First-principles data

DFT (r2SCAN) run on wurtz-kesterite Li2ZnSnSe4 (remark: signs depend on the cell's orientation) finished: ions' part of the Pockels coefficient (r11) = -0.22 pm/V, ions' part of the Pockels coefficient (r21) = -0.01 pm/V, ions' part of the Pockels coefficient (r62) = 0.00 pm/V, ions' part of the Pockels coefficient (r31) = -0.08 pm/V, ions' part of the Pockels coefficient (r53) = 0.00 pm/V, ions' part of the Pockels coefficient (r42) = 0.07 pm/V
DFT (r2SCAN) run on monoclinic dysprosium tungstate (Dy2W3O12) (C2/c) finished: hole mass (at 8° from c) = 3.4 m_e, hole mass (along b) = 4.1 m_e, hole mass (at 8° from the normal to the bc plane) = 11 m_e
DFT (r2SCAN) run on orthorhombic YScNi2Si4 (Amm2) finished: shear modulus = 65.9 GPa, Young's modulus = 170 GPa, Poisson ratio = 0.29, density = 4.88 g/cm³, hydrostatic bulk modulus = 134 GPa, universal anisotropy index = 0.31
DFT (LDA) run on orthorhombic WGe3O8 (Immm) (remark: doubtful: it includes the strain energy of another functional's geometry) finished: energy of mixing from GeO2 and WO2 in the P42/mnm structure = 77.70 meV/atom